Computed values

r²SCAN gives Ba2PtF6 [Cmce, no. 64] a highest LO frequency of the IR-active modes of 564 cm-1.